{"formula": "Zr5Al2C3", "sg": "R-3m", "case": "compare: mixture", "xc": "DFT-PBEsol", "volume in PBEsol [Å³ per atom]": 16.18, "formation energy in PBEsol [eV per atom]": -0.764}